Mg$_3$Rh$_3$Sb (space group R$\bar{3}$m) by r²SCAN -> V$_{zz}$(Sb) 4.52 ×10²¹ V/m², (V$_{xx}$ − V$_{yy}$)/V$_{zz}$ at the Sb site 0.00, absolute value of the nuclear quadrupole coupling constant of antimony 59.3 MHz, maximum antimony nuclear quadrupole resonance (NQR) frequency 17.8 MHz
RbGdCdS$_3$ (space group Cmcm) by r2SCAN+rVV10 -> V$_{zz}$(Rb) 1.67 ×10²¹ V/m², (V$_{xx}$ − V$_{yy}$)/V$_{zz}$ at the Rb site 0.69, absolute value of the nuclear quadrupole coupling constant of rubidium 5.39 MHz, maximum rubidium nuclear quadrupole resonance (NQR) frequency 2.90 MHz, V$_{zz}$(Gd) 8.83 ×10²¹ V/m², (V$_{xx}$ − V$_{yy}$)/V$_{zz}$ at the Gd site 0.69
K$_2$CrH$_5$ (space group P4/mmm) by r²SCAN -> V$_{zz}$(K) -2.48 ×10²¹ V/m², (V$_{xx}$ − V$_{yy}$)/V$_{zz}$ at the K site 0.98, absolute value of the nuclear quadrupole coupling constant of potassium 3.61 MHz, maximum potassium nuclear quadrupole resonance (NQR) frequency 2.08 MHz, V$_{zz}$(Cr) 8.92 ×10²¹ V/m², (V$_{xx}$ − V$_{yy}$)/V$_{zz}$ at the Cr site 0.00
K$_3$AsO$_3$S (space group R3c) by r²SCAN -> V$_{zz}$(K) -2.79 ×10²¹ V/m², (V$_{xx}$ − V$_{yy}$)/V$_{zz}$ at the K site 0.68, absolute value of the nuclear quadrupole coupling constant of potassium 4.07 MHz, maximum potassium nuclear quadrupole resonance (NQR) frequency 2.19 MHz, V$_{zz}$(As) 5.17 ×10²¹ V/m², (V$_{xx}$ − V$_{yy}$)/V$_{zz}$ at the As site 0.00